Calculated properties

compound & space group & functional & E$_{coh}$ with spin-orbit coupling [eV per atom] \\
\hline
Cl$_2$F$_4$Na$_2$Pt & C2/m & r2SCAN & 3.43 \\